formula & symmetry & functional & result \\
\hline
orthorhombic CsAg$_{2}$I$_{3}$ & No. 63 & r2SCAN+rVV10 & ρ 5.17 g/cm³; signed distance to the hull of all other phases (positive above) -6 meV/atom; atomisation energy per atom 2.70 eV per atom \\
monoclinic BeSn$_{2}$F$_{6}$ & No. 5 & r2SCAN+rVV10 & ρ 4.40 g/cm³; signed distance to the hull of all other phases (positive above) 32 meV/atom; atomisation energy per atom 4.56 eV per atom \\
Rb3GaP2 & Immm & DFT-r2SCAN & ρ 3.01 g/cm³; atomisation energy per atom 2.51 eV per atom \\
trigonal PbCdTi$_{2}$O$_{6}$ & No. 147 & DFT-r2SCAN & ρ 5.98 g/cm³; atomisation energy per atom 5.56 eV per atom \\
tetragonal Ag$_{4}$SrCu$_{2}$O$_{8}$ & No. 139 & DFT-r2SCAN & ρ 5.53 g/cm³; signed distance to the hull of all other phases (positive above) 107 meV/atom; atomisation energy per atom 3.60 eV per atom; DOS at E$_{F}$ 0.44 per eV per atom \\
monoclinic Na$_{2}$Mn$_{3}$(AsO$_{4}$)$_{3}$ & No. 15 & r2SCAN+U & ρ 4.27 g/cm³; signed distance to the hull of all other phases (positive above) -17 meV/atom; DOS at E$_{F}$ 0.08 per eV per atom \\
MnNiGa & P4/nmm & DFT-r2SCAN & ρ 7.29 g/cm³; signed distance to the hull of all other phases (positive above) 108 meV/atom; atomisation energy per atom 3.83 eV per atom; DOS at E$_{F}$ 0.37 per eV per atom \\
triclinic CdSeSO$_{7}$ & No. 2 & DFT-r2SCAN & ρ 3.32 g/cm³; atomisation energy per atom 3.73 eV per atom \\